First-principles data

WRuSi (F-43m) by rev-vdW-DF2 → volume 16.4 Å³/atom
Cs2F5OV (#107), gap: HSE06 by the Bethe-Salpeter equation (on r2SCAN's bands) → binding energy of the lowest singlet exciton by the Bethe-Salpeter equation 3.819 eV, height of the first bright exciton above the lowest singlet 1615 meV, total oscillator strength of the first bright exciton 0.40 per nm³, best-polarised oscillator strength of the first bright exciton 0.6 per nm³, height of the lowest singlet exciton above the lowest triplet 358.4 meV